Calculated properties

Within MACE-MPA-0 (machine-learned potential), magnesium beryllium zinc sulfide (Mg₂Be₂Zn₃S₇) in Cm is found to have a unit cell volume of 536.6 Å³ and a number of atoms in the cell of 28.